Simulation summary

We ran PET-MAD-S 1.6 (machine-learned potential) on Al<sub>8</sub>CoNiRh<sub>6</sub> in I4/mmm (-1.5% biaxial strain in the (001) plane) and found that its strain energy per atom is 5.382 meV/atom and its average in-plane stress (tensile positive) is -4.438 GPa.
When W2MnPtNi2 in P4mm (-1.6% biaxial strain in the (100) plane) is calculated with PET-OMat-S (machine-learned potential), the strain energy per atom is 9.806 meV/atom and the average in-plane stress (tensile positive) is -7.440 GPa.
When ferroelectric lithium tantalate (-1% uniaxial strain along [1-100]) is calculated with PET-OMAD-S (machine-learned potential), the strain energy per atom is 0.653 meV/atom and the σ (uniaxial, tension positive) is -2.022 GPa.
We ran r2SCAN meta-GGA on Bi<sub>3</sub>Co<sub>2</sub>La<sub>9</sub>Ni in P-3m1 (+1.2% uniaxial strain along [1-100]) and found that its strain energy per atom is -1.722 meV/atom and its σ (uniaxial, tension positive) is -0.320 GPa.
When Ru<sub>3</sub>Si<sub>4</sub>W in R3 (+1.5% shear strain between [11-20] and [1-100]) is calculated with PET-MAD-S 1.6 (machine-learned potential), the strain energy per atom is 0.969 meV/atom and the shear stress τ is 1.497 GPa.
When vysotskite (palladium sulfide) in P4<sub>2</sub>/m (-1.2% uniaxial strain along [100]) is calculated with SevenNet-l3i5 (machine-learned potential), the strain energy per atom is 0.479 meV/atom and the σ (uniaxial, tension positive) is -0.712 GPa.
We ran r2SCAN meta-GGA on silica in C2 (+1.5% uniaxial strain along [100]) and found that its strain energy per atom is 0.774 meV/atom and its σ (uniaxial, tension positive) is 0.996 GPa.
We ran SevenNet-l3i5 (machine-learned potential) on AlHf<sub>2</sub>NbO<sub>8</sub> in I-4m2 (-0.8% biaxial strain in the (001) plane) and found that its strain energy per atom is 1.708 meV/atom and its average in-plane stress (tensile positive) is -2.795 GPa.
When Ti4PtGa in I422 (+1.6% biaxial strain in the (110) plane) is calculated with SevenNet-l3i5 (machine-learned potential), the strain energy per atom is -0.538 meV/atom and the average in-plane stress (tensile positive) is -0.088 GPa.
When Al<sub>5</sub>Rh<sub>2</sub>Ti in Cm (+1.6% uniaxial strain along [001], other dimensions held) is calculated with PET-MAD-S 1.6 (machine-learned potential), the strain energy per atom is 1.989 meV/atom and the σ (uniaxial, tension positive) is 3.519 GPa.
We ran GFN1-xTB (tight binding) on alpha-titanium in P6<sub>3</sub>/mmc (+1.5% shear strain between [11-20] and [1-100]) and found that its strain energy per atom is 0.796 meV/atom and its shear stress τ is 0.936 GPa.
When aluminum monoxycarbide in R-3m (+2.25% biaxial strain in the (10-10) plane) is calculated with PET-OMat-S (machine-learned potential), the strain energy per atom is 11.83 meV/atom and the average in-plane stress (tensile positive) is 7.846 GPa.
When C<sub>14</sub>H<sub>18</sub>Au<sub>2</sub>Cl<sub>4</sub>N<sub>2</sub> in C2/m (+1.5% biaxial strain in the (001) plane) is calculated with r2SCAN+D3(BJ), the strain energy per atom is 0.443 meV/atom and the average in-plane stress (tensile positive) is 0.421 GPa.
We ran optPBE-vdW on C<sub>2</sub>CaN<sub>2</sub>Se<sub>2</sub> in C2/c (+2.4% uniaxial strain along [010]) and found that its strain energy per atom is 1.030 meV/atom and its σ (uniaxial, tension positive) is 0.744 GPa.
When PbCd3S4 in Cm (+1% biaxial strain in the (100) plane) is calculated with GGA-PBEsol, the strain energy per atom is 1.160 meV/atom and the average in-plane stress (tensile positive) is 0.730 GPa.
When InPd<sub>7</sub> in I4/mmm (-1.5% uniaxial strain along [001]) is calculated with GFN1-xTB (tight binding), the strain energy per atom is 1.079 meV/atom and the σ (uniaxial, tension positive) is -0.781 GPa.